First-principles data

When Pd$_5$Au$_6$In in Cmmm is calculated with r2SCAN meta-GGA, the states at the Fermi level is 0.39 per eV per atom. We ran r2SCAN meta-GGA on YMgPd$_4$Ga$_2$ in R$\bar{3}$m and found that its states at the Fermi level is 0.38 per eV per atom. We ran r2SCAN meta-GGA on YZr$_2$NiCu$_2$Al$_3$ in Amm2 and found that its states at the Fermi level is 0.63 per eV per atom. When Mg3Pt4Al7 in C2/m is calculated with r2SCAN meta-GGA, the states at the Fermi level is 0.32 per eV per atom. We ran r2SCAN meta-GGA on MgNbB$_4$ in P6/mmm and found that its states at the Fermi level is 0.34 per eV per atom. We ran r2SCAN meta-GGA on Co$_3$Rh in Pmm2 and found that its states at the Fermi level is 0.65 per eV per atom. We ran r2SCAN meta-GGA on Zr$_2$CrAl$_3$ in P6$_3$/mmc and found that its states at the Fermi level is 0.52 per eV per atom. We ran r2SCAN meta-GGA on La$_2$Pd$_4$CuGe$_3$ in P$\bar{4}$m2 and found that its states at the Fermi level is 0.52 per eV per atom.